{"compound": "As2Sb2Se3", "space_group": "C2/m", "method": "rVV10", "unit-cell volume (14 atoms) [Å³]": 374.1, "volume per atom [Å³]": 26.72}
{"compound": "Ra2SrBr6", "space_group": "P-6", "method": "r²SCAN+rVV10", "unit-cell volume (Z = 1) [Å³]": 305.7}